Computed values

Within rVV10, CsPN2 (Fd-3m) is found to have a cell volume (32 atoms) of 454.7 Å³ and a volume per atom of 14.21 Å³.
K2CdF2Cl2 (P4/mmm) was studied in PET-MAD-S 1.6+D3(BJ) (machine-learned potential), where its cell volume equals 176.0 Å³, its number of formula units Z equals 1 and its volume per atom equals 25.14 Å³.
DyAl2PBr6 (P3) was studied in r2SCAN+rVV10, where its cell volume equals 884.1 Å³ and its number of atoms in the cell equals 30.
Within r²SCAN, tetragonal LiMn₂O₄ (lithium manganese(III,IV) oxide) (I4₁/amd, #141) is found to have a cell volume of 275.8 Å³ and a number of atoms in the cell of 28.
Within HSEsol, orthorhombic SbNO (I2₁2₁2₁, #24) is found to have a cell volume (Z = 4) of 239.8 Å³ and a volume per atom of 19.99 Å³.
chalcopyrite magnesium silicon nitride was studied in HSE06, where its cell volume equals 168.5 Å³ and its number of formula units Z equals 4.
Within MACE-MPA-0+D3(BJ) (machine-learned potential), triclinic ordered Hf₀.₂₅Ti₀.₇₅O₂ (P1, #1) is found to have a cell volume of 146.3 Å³ and a number of atoms in the cell of 12.
tetragonal GeTiN₂O (I4mm, #107) was studied in PBEsol, where its cell volume equals 137.7 Å³ and its number of atoms in the cell equals 10.
Within r²SCAN, tetragonal Pb₂AlTaO₆ (P4/mmm, #123) is found to have a cell volume (Z = 1) of 121.4 Å³.
cubic Ca₂C (Fm-3m, #225) was studied in HSE06, where its cell volume equals 246.5 Å³ and its number of atoms in the cell equals 12.
orthorhombic RuB₂ (ruthenium diboride) (Pnma, #62) was studied in r2SCAN+rVV10, where its cell volume equals 104.5 Å³, its number of formula units Z equals 4 and its volume per atom equals 8.710 Å³.
Within PBEsol, orthorhombic SnHfSi₂O₈ (Imm2, #44) is found to have a cell volume (Z = 2) of 243.9 Å³.